First-principles data

formula & theory & remark & result \\
\hline
MgF2(100) [P42/mnm] deposited on KCl(100) [Fm-3m], lattice match 2 & r2SCAN+rVV10 & - & work of separation 0.219 J/m²; minimum distance across the interface d_min 2.62 Å; interface dipole (ID) 1.07 eV \\
WN(0001) [P-6m2] deposited on Fe2B(101) [I4/mcm] & r2SCAN+rVV10 & - & work of separation 5.97 J/m²; minimum distance across the interface d_min 2.24 Å; Φ(WN) − Φ(Fe2B) 1.04 eV \\
HfO2(001) [P42/nmc] deposited on Mg3NF3(100) [Pm-3m] & r2SCAN+rVV10 & - & work of separation 1.02 J/m²; minimum distance across the interface d_min 2.00 Å; interface dipole (ID) 0.77 eV \\
CuInSe2(101) [I-42d] deposited on Li2S(111) [Fm-3m], lattice match 2 & r2SCAN+rVV10 & - & work of separation 0.317 J/m²; minimum distance across the interface d_min 2.22 Å; interface dipole (ID) 1.43 eV \\
Pm-3m ThTe(110) on I41md NbP(103) & r2SCAN+rVV10 & - & work of separation 2.09 J/m²; minimum distance across the interface d_min 2.73 Å; Φ(ThTe) − Φ(NbP) -2.37 eV \\
Pt(111) on LiCl(001) (rock salt structure) & r2SCAN+rVV10 & this method failed a lab check: a work of adhesion's change between two substrates & work of separation 0.52 J/m²; interfacial work of adhesion (bounded above by 2γ of the metal) 0.52 J/m²; contact angle θ 139 deg \\
Pnma IrGe(011) on P63/mmc Cr2AlC(0001) & r2SCAN+rVV10 & - & work of separation 4.04 J/m²; minimum distance across the interface d_min 2.28 Å; Φ(IrGe) − Φ(Cr2AlC) 0.10 eV \\
Li2Te(110) [Fm-3m] deposited on CdSe(10-10) [P63mc] & r2SCAN+rVV10 & - & work of separation 0.361 J/m²; minimum distance across the interface d_min 2.60 Å; interface dipole (ID) -0.575 eV \\
P6/mmm LaGa2(10-12) on Fm-3m TaN(100) & r2SCAN+rVV10 & - & work of separation 1.78 J/m²; minimum distance across the interface d_min 2.15 Å; Φ(LaGa2) − Φ(TaN) 0.867 eV \\
I4/mmm Hf3Te2(001) on Fm-3m Cu(111), fit 4 & r2SCAN+rVV10 & - & work of separation 0.903 J/m²; minimum distance across the interface d_min 2.59 Å; Φ(Hf3Te2) − Φ(Cu) -0.867 eV \\
Ti3Ge(100) [I-4] deposited on ZrSi2(010) [Cmcm] & r2SCAN+rVV10 & - & work of separation 3.98 J/m²; minimum distance across the interface d_min 2.49 Å; Φ(Ti3Ge) − Φ(ZrSi2) -1.55 eV \\
CaAl4O7(100) [C2/c] deposited on LaAlO3(10-11) [R-3c] & r2SCAN+rVV10 & - & work of separation 1.99 J/m²; minimum distance across the interface d_min 1.86 Å; interface dipole (ID) 0.55 eV \\
In(101) [I4/mmm] deposited on MoS2(0001) [R3m] & r2SCAN+rVV10 & this method failed a lab check: work of separation & work of separation 0.53 J/m² \\
Pm-3m NiAl(111) on P-3m1 La2O2S(0001) & r2SCAN+rVV10 & this method failed a lab check: work of separation & work of separation 2.48 J/m² \\
BaZnO2(10-10) [P3121] deposited on MoSe2(0001) [P63/mmc] & r2SCAN+rVV10 & - & work of separation 0.44 J/m²; minimum distance across the interface d_min 2.64 Å; interface dipole (ID) 0.21 eV \\
GaP(110) [F-43m] deposited on SrZrO3(100) [Pm-3m] & r2SCAN+rVV10 & - & work of separation 0.83 J/m²; minimum distance across the interface d_min 1.89 Å; interface dipole (ID) 1.36 eV \\